| Formula | Symmetry | Theory | Result |
|---|---|---|---|
| B₂O₆Sr₃ | R-3c | self-consistent phonons (a learned potential corrected by r²SCAN, on DFT's structure as the potential relaxed it when warm) | temperature from which it is stable by SCPH in a potential corrected to r2SCAN 0.0 K; anharmonicity σ, without zero-point motion, at 300 K by SCPH in a potential corrected to r2SCAN 0.21; static frequency of the softest mode that doubles the cell at 300 K by SCPH in a potential corrected to r2SCAN 41 cm⁻¹; static frequency of the lowest optical mode at Γ at 300 K by SCPH in a potential corrected to r2SCAN 49 cm⁻¹; lowest static frequency in the superlattice at 300 K by SCPH in a potential corrected to r2SCAN 41 cm⁻¹; vibrational entropy at 300 K by SCPH in a potential corrected to r2SCAN 217 J/(mol K) |
| P₃PrZn₃ | P6₃/mmc | self-consistent phonons (a learned potential corrected by r²SCAN, on DFT's structure as the potential relaxed it when warm) | temperature from which it is stable by SCPH in a potential corrected to r2SCAN 0.0 K; anharmonicity σ, without zero-point motion, at 600 K by SCPH in a potential corrected to r2SCAN 0.35; static frequency of the softest mode that doubles the cell at 600 K by SCPH in a potential corrected to r2SCAN 54 cm⁻¹; static frequency of the lowest optical mode at Γ at 600 K by SCPH in a potential corrected to r2SCAN 13 cm⁻¹; lowest static frequency in the superlattice at 600 K by SCPH in a potential corrected to r2SCAN 13 cm⁻¹; vibrational entropy at 600 K by SCPH in a potential corrected to r2SCAN 343.7 J/(mol K) |